DFT results

Crystal	Space group	Method	Result
Sc2O3	R-3c, rhombohedral	DFT (r2SCAN)	unit cell volume (hexagonal axes) 350.1 Å³; number of formula units Z 6; volume per atom 11.67 Å³
Zn	I-43d, cubic	rSCAN	unit cell volume 183.7 Å³; number of atoms in the cell 12